Calculated properties

r2SCAN gives SrMn3Ge2 in P63/mmc an energy of formation of -0.38 eV per atom. r2SCAN gives Sn5Ge4 in C2/m, #12 a density of 5.53 g/cm³, an energy above competing phases of 32 meV/atom, a cohesive energy of 3.50 eV/atom and a states at Fermi level of 0.01 per eV per atom. r2SCAN predicts that Ru2VHf3 in P4/mmm, #123 has a states at the Fermi level of 0.23 per eV per atom. r²SCAN+rVV10 predicts that ZrHSeCl in R3m, #160 has a mean Bader basin volume (Zr) of 12.1 Å³, a mean Bader basin volume (H) of 5.5 Å³, a mean Bader basin volume (Se) of 28.9 Å³ and a mean Bader basin volume (Cl) of 25.6 Å³. r2SCAN predicts that Ga2HgAu2 in P63/mmc, #194 has a bulk modulus of 80 GPa. PET-MAD-S 1.6 (machine-learned potential) gives the (100) ordered Cs0.5Rb0.5BiS2 surface in C2, #5 (11.8 Å film) a surface energy of 0.26 J/m². PBEsol+D3(BJ) predicts that Sn3BaO4 in P-62c, #190 has a mean electron mass of 0.45 electron masses. r²SCAN+rVV10 gives HgIn4P4S in R3m a mean Bader basin volume (Hg) of 26.0 Å³, a mean Bader basin volume (In) of 21.2 Å³, a mean Bader basin volume (P) of 29.1 Å³ and a mean Bader basin volume (S) of 27.7 Å³. r2SCAN predicts that AlZrSc4 in Cmmm, #65 has a largest spin moment within a sphere of 0.32 μB. r2SCAN predicts that PbNa2P2O7 in P-1, #2 has an electronic permittivity of 2.91, an ionic permittivity of 8.13, a refractive index of 1.71, a birefringence of 0.069, a reflectance below the gap of 0.068 and an electronic polarisability of 14.7 Å³ per formula unit. PBEsol predicts that a Cd dopant on an In site (Cd_In) (next to 10 In and 2 Y) in In7Y in Fm-3m, #225 (1 in 28) has a substitution energy of 0.12 eV. r²SCAN shifted to the HSE06 gap+SOC predicts that CdK2I2F2 in I4/mmm, #139 has an onset of direct absorption at 1 per μm of 3.77 eV, a computed onset above band gap of 0.34 eV, an onset of direct absorption at 10 per μm of 4.83 eV, a direct absorption at 589 nm of 0.00 per μm and an efficiency of an ideal solar cell 0.5 μm thick by direct absorption of 0.7 %.